{"formula": "SrSnSe2", "sg": "P4/mmm, #123", "xc": "vdW-DF", "unit-cell volume [Å³]": 125.6, "number of atoms in the cell": 4}
{"formula": "GaAlBAs3", "sg": "Imm2", "xc": "LDA", "cell volume [Å³]": 228.5, "number of formula units Z": 2}
{"formula": "CsAuHgTe2", "sg": "Cmme, #67", "xc": "r2SCAN", "cell volume V [Å³]": 759.4, "number of formula units Z": 4}
{"formula": "CdZnS2", "sg": "P-4m2, #115", "xc": "PBE", "cell volume [Å³]": 91.94, "number of formula units Z": 1, "volume per atom [Å³]": 22.99}
{"formula": "CdHgS2", "sg": "P4/mmm, #123", "xc": "r2SCAN", "unit cell volume [Å³]": 83.08, "number of formula units Z": 1}
{"formula": "YFeNi4", "sg": "P-6m2, #187", "xc": "r2SCAN", "unit-cell volume (Z = 1) [Å³]": 81.90, "volume per atom [Å³]": 13.65}
{"formula": "La3Fe2RuCo6", "sg": "C2/m, #12", "xc": "HSE12", "unit cell volume [Å³]": 483.6, "number of formula units Z": 2, "volume per atom [Å³]": 20.15}
{"formula": "ThCu2Pb2", "sg": "P4/nmm, #129", "xc": "r2SCAN+SOC", "cell volume [Å³]": 220.8, "number of atoms in the cell": 10, "volume per atom [Å³]": 22.08}